YPt3Ga4 in P4/mmm was studied in r2SCAN-L, where its volume of the conventional unit cell (Z = 1) equals 146.6 Å³.
CsKPdI4 in No. 47 was studied in SevenNet-l3i5 (machine-learned potential), where its volume of the conventional unit cell (Z = 1) equals 345.6 Å³.
HfTiSe2Te2 in No. 164 was studied in r2SCAN+D3(BJ), where its volume of the conventional unit cell equals 154.4 Å³, its number of formula units Z equals 1 and its volume per atom equals 25.74 Å³.
Within LDA, YGa3 in No. 221 is found to have a volume of the conventional unit cell (Z = 1) of 72.03 Å³.
Within r2SCAN+rVV10, Cs2Hf9N12 in P21/c is found to have a volume of the conventional unit cell of 680.8 Å³, a number of atoms in the cell of 46 and a volume per atom of 14.80 Å³.
CdZrSi2O7 in No. 5 was studied in LAK, where its volume of the conventional unit cell (Z = 2) equals 276.2 Å³.
Within PBEsol+D3(BJ), GeSe2 in No. 20 (remark: doubtful: it relaxed to a cell whose proportions differ from the given one's by over 8%) is found to have a volume of the conventional unit cell of 648.3 Å³ and a number of formula units Z of 8.
ScGe2SbTe5 in No. 156 was studied in LDA, where its volume of the conventional unit cell equals 248.1 Å³ and its number of atoms in the cell equals 9.
InGaN2 in No. 8 was studied in PET-OMat-S (machine-learned potential), where its volume of the conventional unit cell equals 331.4 Å³, its number of formula units Z equals 6 and its volume per atom equals 13.81 Å³.
NiPd5Zn2 in No. 55 was studied in r2SCAN, where its volume of the conventional unit cell (16 atoms) equals 225.1 Å³ and its volume per atom equals 14.07 Å³.
Mn3Ge in No. 221 was studied in LDA, where its volume of the conventional unit cell equals 45.07 Å³ and its number of formula units Z equals 1.
Within r2SCAN+U, CuNi4O8 in No. 8 is found to have a volume of the conventional unit cell (Z = 2) of 247.3 Å³ and a volume per atom of 9.510 Å³.